## La3BiCu2O8 (P4mm)
r²SCAN results
relative change in magnetic moment per unit volumetric strain, (dM/M)/(dV/V): -0.26
bulk modulus −V(∂P/∂V): 134 GPa